Computed values

compound & method & conduction band lineup (top layer measured from the bottom layer) [eV] \\
\hline
bilayer with BiOCl on top of CdPSe3 & r2SCAN+rVV10 with HSE06 band edges & -0.835 \\